Calculated properties

We ran r2SCAN on MnIrP (Pnma, no. 62) and found that its net magnetic moment is 3.56 μB per formula unit.
When K2FeSn2O6 (C2221, no. 20) is calculated with r2SCAN (remark: another spin order may be lower), the magnetic moment is 4.08 μB/formula unit.
When CoF2 (P42/mnm, no. 136) is calculated with PBEsol (remark: other calculations of this phase find no net moment), the net moment per formula unit is 3.0 μB.
We ran r2SCAN on RbCa(O2)3 (Pm-3, no. 200) (remark: the magnetic order is undecided) and found that its magnetic moment is 0.00 μB per formula unit.
When PdTeCl2 (P-1, no. 2) is calculated with r²SCAN+rVV10, the total magnetic moment is 0.00 μB/formula unit.
We ran r2SCAN on Hf5O9S (P21/c, no. 14) and found that its magnetic moment is 0.00 μB per formula unit.
When MnAl (Pm-3m, no. 221) is calculated with PBE (remark: another spin order may be lower), the magnetic moment per formula unit is 1.86 μB.
We ran PBEsol on TbPd5Ge (P4/mmm, no. 123) (remark: 4f moments left out) and found that its total magnetic moment per formula unit is 0.00 μB.
When Mn2Co3Ni3 (P4mm, no. 99) is calculated with PBEsol (remark: another spin order may be lower), the magnetic moment is 11.27 μB/formula unit.
We ran PBE on Zr3Ni4Si6 (I4/mmm, no. 139) and found that its net moment per formula unit is 0.00 μB.
We ran PBE on Ca2TiRuO6 (P4/mmm, no. 123) (remark: doubtful; another spin order may be lower) and found that its net magnetic moment is 0.71 μB per formula unit.
When CuAuS (Cmme, no. 67) is calculated with r2SCAN, the net moment per formula unit is 0.00 μB.
We ran r²SCAN+rVV10 on CsI2F (P4/mmm, no. 123) and found that its total spin moment is 0.00 μB per formula unit.
When Np(SO4)2 (C2/m, no. 12) is calculated with r²SCAN+U, the total spin moment is 3.00 μB/formula unit.
We ran PBE on TiVPb3 (Cmce) and found that its total spin moment per formula unit is 0.00 μB.
When VFe4B8 (Immm, no. 71) is calculated with r2SCAN, the net magnetic moment per formula unit is 0.00 μB.
When Na2SrTiO4 (I-4, no. 82) is calculated with r²SCANh, the magnetic moment is 0.00 μB per formula unit.
We ran PBE+U on Sr3TiFeO6 (R-3c, no. 167) and found that its total spin moment is 0.00 μB/formula unit.
We ran HSE06 on BiMnSe3 (P21/m, no. 11) and found that its total magnetic moment is 3.79 μB/formula unit.
When CeCo3B2 (P6/mmm, no. 191) is calculated with HSEsol, the total magnetic moment is 0.22 μB/formula unit.
When zavaritskite (BiOF) is calculated with HSE06, the net magnetic moment is 0.00 μB per formula unit.
We ran r²SCAN-L on Mn2CoMoO6 (R3, no. 146) (remark: doubtful; other calculations of this phase find no net moment) and found that its net moment per formula unit is 5.0 μB.
We ran r2SCAN on Ba2CoRuO6 (R3m, no. 160) (remark: the magnetic order is undecided) and found that its total spin moment is 2.0 μB per formula unit.
We ran r2SCAN on Cu2HgGeTe2S2 (C2) and found that its net magnetic moment per formula unit is 0.00 μB.